Computed values

hybrid DFT (HSE06) gives Rb3CmSb2O6 [P-3m1] a calculated minimum direct band gap of 3.88 eV and a calculated Eg^SOC of 3.23 eV.

r2SCAN+rVV10 gives C10H20N2O2 [P-1] a calculated minimum direct band gap of 4.83 eV.

r2SCAN+rVV10 gives Br2Cu2FrI [P21/m] a calculated minimum direct band gap of 2.15 eV, a calculated Eg^SOC of 2.11 eV and a calculated Eg^dir (with SOC) of 2.11 eV.

G0W0 from r2SCAN, plus r2SCAN's shift by spin-orbit coupling predicts that B11Ba4FO20 [Cmc21] (on the r2SCAN structure) has a calculated minimum direct band gap of 8.02 eV.

hybrid DFT (HSE06) gives As2BaO8Sr2 [R-3m] a calculated minimum direct band gap of 6.15 eV and a calculated Eg^SOC of 6.09 eV.

r2SCAN+U gives O13P3V3Zn [P21/m] a calculated minimum direct band gap of 1.01 eV.

hybrid DFT (HSE06) gives F2GeO [C2/m] a calculated minimum direct band gap of 6.26 eV and a calculated Eg^SOC of 6.13 eV.

hybrid DFT (HSE06) gives MgO8S2Sr [R-3] a calculated minimum direct band gap of 8.27 eV and a calculated Eg^SOC of 8.21 eV.

hybrid DFT (HSE06) gives Cd3SeTe2 [Imm2] a calculated minimum direct band gap of 1.41 eV.

hybrid DFT (HSE06) gives HfO12Tl2U3 [R-3m] a calculated minimum direct band gap of 3.75 eV, a calculated Eg^SOC of 3.10 eV and a calculated Eg^dir (with SOC) of 3.21 eV.

hybrid DFT (HSE06) predicts that barium closo-dodecaborate [P31c] has a calculated minimum direct band gap of 7.00 eV and a calculated Eg^SOC of 6.96 eV.

hybrid DFT (HSE06) predicts that Cs2I3K [P-3m1] has a calculated minimum direct band gap of 4.93 eV, a calculated Eg^SOC of 4.60 eV and a calculated Eg^dir (with SOC) of 4.60 eV.